{"compound": "Sr₆TeSe₅", "space_group": "C2/m", "method": "r2SCAN+rVV10 shifted to the HSE06 gap", "onset of direct absorption at 1 per μm [eV]": 3.42, "calculated onset above band gap [eV]": 0.54, "onset of direct absorption at 10 per μm [eV]": 3.73, "direct absorption at 589 nm [per μm]": 0.00, "efficiency of an ideal solar cell 0.5 μm thick by direct absorption [%]": 1.4}